Simulation summary

r2SCAN predicts that Mg₂TaAlB₈ (space group P6/mmm) has a unit-cell volume (Z = 1) of 109.6 Å³. PBE gives TaVSe5 (space group Pmm2) a unit-cell volume of 483.3 Å³, a number of atoms in the cell of 14 and a volume per atom of 34.52 Å³. PET-OMat-S (machine-learned potential) predicts that In4SbAs3 (space group Amm2) has a unit-cell volume of 501.8 Å³, a number of atoms in the cell of 16 and a volume per atom of 31.36 Å³. PET-OMat-S (machine-learned potential) gives Sn2GeTe3 (space group P-3m1) a unit-cell volume of 185.0 Å³ and a number of atoms in the cell of 6.